Computed values

LDA predicts that AgZnTaO4 (I-4, no. 82) (remark: doubtful: it includes the strain energy of another functional's geometry) has an E_form of -1.90 eV per atom.
r2SCAN gives Ba2AgZn4Ge3 (P-4m2, no. 115) an E_form of -0.39 eV per atom.